AgPd₂W (#123) by HSE06 hybrid DFT -> c13 131.8 GPa, c33 225.1 GPa, c44 85.79 GPa, Poisson's ratio (Voigt–Reuss–Hill average) 0.316, isotropic aggregate V_P 4.513 km s⁻¹, transverse elastic wave velocity in the polycrystal 2.340 km s⁻¹